{"formula": "NaCsAsH", "sg": "P3m1", "xc": "r2SCAN+rVV10", "formation energy [eV per atom]": -0.47}
{"formula": "CeCs2I6", "sg": "P-3m1", "xc": "PET-OMat-S (machine-learned potential)", "formation energy [eV per atom]": -1.52}
{"formula": "Al2Ti6PN", "sg": "C2/m", "xc": "DFT-HSE06", "formation energy [eV per atom]": -0.85}
{"formula": "RuHgF5", "sg": "C2/c", "xc": "r2SCAN+rVV10", "formation energy [eV per atom]": -1.74}
{"formula": "Hf4Se", "sg": "I-42d", "xc": "DFT-r2SCAN", "formation energy [eV per atom]": -0.47}
{"formula": "Pt2ZrMgSr", "sg": "I-4m2", "xc": "DFT-r2SCAN", "formation energy [eV per atom]": -0.88}
{"formula": "RhCo2Si", "sg": "P-3m1", "xc": "DFT-r2SCAN", "formation energy [eV per atom]": -0.43}
{"formula": "Ni6Zr3Si5", "sg": "Pmmn", "xc": "DFT-r2SCAN", "formation energy [eV per atom]": -0.82}
{"formula": "Al2Ca3N4", "sg": "P2_12_12_1", "xc": "DFT-r2SCAN", "formation energy [eV per atom]": -1.34}
{"formula": "Rh2Ti", "sg": "P6_3/mmc", "xc": "DFT-r2SCAN", "formation energy [eV per atom]": -0.75}
{"formula": "Ni13Tm3B2", "sg": "P6/mmm", "xc": "DFT-r2SCAN", "formation energy [eV per atom]": -0.45}
{"formula": "PbLi2GeS3Se", "sg": "Cmm2", "case": "Cm order with 44% unlike pairs", "xc": "DFT-r2SCAN", "formation energy [eV per atom]": -0.94}
{"formula": "Ag2CsPSe4", "sg": "I222", "xc": "r2SCAN+rVV10", "formation energy [eV per atom]": -0.46}
{"formula": "Pt2W2TiTa3", "sg": "I4mm", "xc": "DFT-HSE06", "formation energy [eV per atom]": -0.44}
{"formula": "Mo2V2O11", "sg": "R-3m", "xc": "r2SCAN+rVV10", "formation energy [eV per atom]": -2.17}
{"formula": "AlGaS3", "sg": "Pnma", "xc": "vdW-DF2", "remark": "doubtful: it includes the strain energy of another functional's geometry", "formation energy [eV per atom]": -0.98}